At the EAM (force field) level, B2 TiPd (Pm$\bar{3}$m, cubic) shows a conventional cell volume of 33.53 Å³, a number of atoms in the cell of 2 and a volume per atom of 16.76 Å³. According to r2SCAN+rVV10, SnIr$_2$Te$_2$S (Pc, monoclinic) has a conventional cell volume (Z = 2) of 246.0 Å³. According to r2SCAN+rVV10, cinnabar (HgS) (P3$_2$21, trigonal) has a conventional cell volume of 142.9 Å³ and a number of atoms in the cell of 6. According to PBEsol, In$_4$B$_4$P$_2$Sb$_3$As$_3$ (Fmm2, orthorhombic) has a conventional cell volume of 1363 Å³ and a number of formula units Z of 4. According to r2SCAN+rVV10, TiPt3Sb5 (P21) has a conventional cell volume of 1568 Å³, a number of atoms in the cell of 72 and a volume per atom of 21.78 Å³. According to HSEsol, BaMgIn$_3$ (I4mm, tetragonal) has a conventional cell volume (Z = 2) of 285.4 Å³. According to PET-OMAD-S (machine-learned potential), TaW (Pm$\bar{3}$m, cubic) has a conventional cell volume (Z = 1) of 33.05 Å³ and a volume per atom of 16.52 Å³. According to r2SCAN, PbSnBeSe$_3$ (P2$_1$/m, monoclinic) has a conventional cell volume of 337.9 Å³, a number of formula units Z of 2 and a volume per atom of 28.16 Å³. According to r2SCAN, Ba$_2$NpCmO$_6$ (Fm$\bar{3}$m, cubic) has a conventional cell volume of 685.2 Å³ and a number of atoms in the cell of 40. According to WC, CoAgAl$_2$ (P4/mmm, tetragonal) has a conventional cell volume of 55.33 Å³ and a number of atoms in the cell of 4. According to PET-OMat-S (machine-learned potential), CsKBrI (R3m) has a conventional cell volume (hexagonal axes, 12 atoms) of 579.9 Å³ and a volume per atom of 48.33 Å³. At the PBEsol level, Ag$_{10}$HgSb (C2, monoclinic) shows a conventional cell volume of 856.8 Å³ and a number of atoms in the cell of 48.